First-principles data

AgZn₂GaSe₄ (space group I4̄2m, tetragonal), self-trapped hole (STH); r²SCAN (remark: no self-trapped carrier was found); energy gain upon self-trapping: 0.00 eV
PdAs₂ (100) on NaLuS₂ (101̄4); r2SCAN+rVV10 (remark: this method failed a lab check: work of separation); W_sep: 0.542 J/m²